First-principles data

Compound; Space group; Method; Result
CoFeP2O7; #1; DFT-HSE06; theoretical Eg^dir 3.76 eV
Y2Pd3Pt3Si; #1; AM05; density of states within about 0.4 eV of the Fermi energy 0.310 states/eV per atom